BaRh(PO4)2 (space group #12)
functional: r2SCAN meta-GGA
Curie temperature (Tc): 77 K
mean-field critical temperature: 160 K
Curie–Weiss θ: 160 K
spin-wave bandwidth: 150 meV

NaDyS2 (space group #166)
functional: r2SCAN meta-GGA
remark: without LO-TO splitting
ω_max(Γ): 281 cm-1

Zr3SiO8 (space group I-42m)
functional: r2SCAN meta-GGA
B/G ratio: 5.69
P-wave velocity V_P: 7.13 km/s
transverse elastic wave velocity v_t: 2.69 km/s
average sound velocity: 3.05 km/s
θ_Debye: 412 K
minimum lattice thermal conductivity: 1.4 W/(m·K)

Y4ZnGa3 (space group Pmm2)
functional: r2SCAN meta-GGA
magnetic polarization J: 0.052 T
spin polarization at the Fermi level: 23 %